Simulation summary

orthorhombic Ni$_5$Pt$_6$Sb [Immm, No. 71] by r²SCAN => magnetic moment per atom 0.5 μ_B/atom
scheelite-type ScVO$_4$, O self-interstitial by r2SCAN with HSE06 band edges => unpaired electron count at charge +2 0.00, unpaired electron count at charge +1 1, unpaired electron count at charge 0 0.00, unpaired electron count at charge -2 0.00